CuIn in #191
functional: r²SCAN
mean atoms-in-molecules (AIM) basin volume for Cu: 14.4 Å3
mean atoms-in-molecules (AIM) basin volume for In: 22.3 Å3

CdZnSn2Sb4 in I-4
functional: r²SCAN+rVV10
mean atoms-in-molecules (AIM) basin volume for Cd: 26.1 Å3
mean atoms-in-molecules (AIM) basin volume for Zn: 19.2 Å3
mean atoms-in-molecules (AIM) basin volume for Sn: 30.6 Å3
mean atoms-in-molecules (AIM) basin volume for Sb: 38.8 Å3